Calculated properties

With r2SCAN+rVV10, we obtain for glassy (SnO2)0.83(Ga2O3)0.17 (remark: a learned potential made the glass; this method failed its lab check; its conductivities tend to be low) a thermal conductivity at 100 K from Allen-Feldman theory of 0.440 W/mK, a thermal conductivity at 150 K from Allen-Feldman theory of 0.590 W/mK, a thermal conductivity at 200 K from Allen-Feldman theory of 0.694 W/mK, a thermal conductivity at 250 K from Allen-Feldman theory of 0.768 W/mK, a thermal conductivity at 400 K from Allen-Feldman theory of 0.884 W/mK and a thermal conductivity at 500 K from Allen-Feldman theory of 0.919 W/mK. Calculations on La3AgSiS7 (space group P63) with r²SCAN (remark: signs depend on the cell's orientation) yield a linear electrooptic coefficient r33 (ionic term) of -0.75 pm/V, a linear electrooptic coefficient r51 (ionic term) of -0.05 pm/V, a linear electrooptic coefficient r13 (ionic term) of 0.06 pm/V and a linear electrooptic coefficient r41 (ionic term) of 0.09 pm/V. With r²SCAN, we obtain for Gd5Y3O12 (space group I212121) a number of electrons in occupied 5d states per Gd atom of 1.2, an occupied Gd 5d band center relative to the valence band maximum of -2.04 eV, a number of electrons in occupied 4f states per Gd atom of 7.1, an occupied Gd 4f band center relative to the valence band maximum of -1.84 eV, a number of electrons in occupied 4d states per Y atom of 1.2 and an occupied Y 4d band center relative to the valence band maximum of -2.05 eV. Calculations on the Zr-Ti-Zn-In compound ZrTi2ZnIn2 (space group I4/mmm) with GGA-PBEsol yield an atomic volume of 18.2 A^3/atom. With r²SCAN, we obtain for the Mg-Ru-Ga compound MgRu2Ga2 (space group P4/mbm) an E_f of -0.32 eV atom⁻¹. Calculations on Ti(SO3)2 (space group P21/c) (at 300 K) with r2SCAN+U yield a median group velocity of heat-carrying phonons along the direction of highest thermal conductivity of 2.1 km/s. With HSE06, we obtain for AlBi2S4I (space group C2/m) (+2% biaxial strain in the (001) plane) a photon energy at which the absorption coefficient reaches 10 μm⁻¹ of 2.957 eV, a reflectance (589 nm) of 27.70 %, an optical constant n at 589 nm of 3.222, a k at 589 nm of 0.002, an optical constant n at 193 nm of 1.235 and a k at 193 nm of 1.643. Calculations on Na2SrP2S6·8H2O (space group C2/c) with r2SCAN+rVV10 yield a mdh* of 9.0 m_0, a valence band effective density of states Nv at 300 K of 6.8e+20 per cm³ and an E(VB) − E(VB−1) of 0.00 eV. Calculations on mobile electrons in stibnite (antimony trisulfide) with HSE06 + spin-orbit coupling yield a peak thermoelectric power factor per relaxation time at 300 K of 12 ×10¹⁰ W/(m K² s), a peak thermoelectric power factor per relaxation time at 600 K of 23 ×10¹⁰ W/(m K² s) and a peak thermoelectric power factor per relaxation time at 900 K of 31 ×10¹⁰ W/(m K² s). Calculations on TlHSeO4 (space group P21/m) with r²SCAN yield an energy above hull (E_hull) of 27 meV atom⁻¹, an atomization energy per atom of 3.46 eV atom⁻¹, a calculated density of 5.37 g cm⁻³ and a spin-orbit-corrected formation energy per atom of -0.811 eV atom⁻¹. Calculations on CsHSe (space group P21/m) with r²SCAN yield a calculated VBM–CBM gap of 3.18 eV. With r²SCAN, we obtain for Cs2ScH2P2O6Cl (space group P-3m1) a modulus of elasticity in shear of 15 GPa and an elastic modulus of 37 GPa. Calculations on the Ca-Au-Ga compound CaAuGa (space group Pnma) with r²SCAN yield a bulk modulus of 72 GPa. With r2SCAN+rVV10, we obtain for silver zinc indium telluride (AgZnInTe3) (space group Cm) a calculated density of 5.88 g cm⁻³, a signed distance to the hull of all other phases (positive above) of 14 meV atom⁻¹ and an atomization energy per atom of 2.88 eV atom⁻¹. With r2SCAN+U, we obtain for Mg5O2(AsO4)2 (space group P-1) (no spin) a modulus of elasticity in shear of 43.9 GPa and an elastic modulus of 107 GPa. With r²SCAN, we obtain for chalcopyrite zinc silicon phosphide (space group I-42d) an atomic volume of 18.9 A^3/atom. With HSE06 + spin-orbit coupling, we obtain for mobile electrons in BaTi6O13 (barium hexatitanate) (space group P-1) (remark: The electrons are so heavy that they may hop rather than move in bands, which the calculation assumes) a peak thermoelectric power factor per relaxation time at 300 K of 8.5 ×10¹⁰ W/(m K² s). Calculations on WMo3N4 (space group P3m1) with HSE06 yield a lowest zone-center optical phonon frequency (negative if imaginary) of 53.37 cm-1. With r²SCAN, we obtain for a defect pair of a carbon-on-oxygen substitution and a carbon-on-oxygen substitution in baddeleyite-type hafnium oxide (remark: C_O–C_O(+6) may not be converged; C_O–C_O(+4) has rearranged away from the named sites; a level of C_O–C_O may be missing) an E(+6/+4) - E_VBM of 1.00 eV. Calculations on the (112) facet of Th-Pb compound ThPb (space group I41/amd) with r²SCAN (remark: on (112), next to Th) yield a r2SCAN activation energy for dissociation of adsorbed NH3 of 0.98 eV, a TS energy for NH3 bond scission calculated with the r2SCAN meta-GGA of -0.005 eV and an energy of dissociatively adsorbed NH3 with adjacent fragments, using the r²SCAN functional of -2.14 eV. Calculations on K2MgBeP2 (space group Ibam) with r2SCAN+rVV10 yield an energy above hull (E_hull) of 78 meV atom⁻¹, an atomization energy per atom of 3.06 eV atom⁻¹ and a calculated density of 2.20 g cm⁻³. Calculations on Ba4O3F2 (space group C2/m) with r²SCAN yield an ion-clamped dielectric constant of 3.02, a lattice contribution to the static dielectric constant of 15.1, a refractive index (RI) of 1.74, a birefringence of 0.094, a below-gap reflectance of 0.073 and an optical polarizability of 20.3 Å³ per formula unit. Calculations on Ti8CN7 (space group Fm-3m) with r²SCAN yield a logarithmic average phonon frequency ω_log in r2SCAN of 35.7 meV, a λL (clean limit, r2SCAN) of 42 nm, a clean-limit coherence length (r2SCAN) of 72 nm, a relative width of the superconducting gap distribution on the Fermi surface (r2SCAN functional) of 41 % and a λ⟨ω²⟩ (r2SCAN) of 1201 meV². Calculations on lithium lutetium aluminum oxide (Li2LuAlO4) (space group I-42m) with r²SCAN yield an E_f of -3.04 eV atom⁻¹.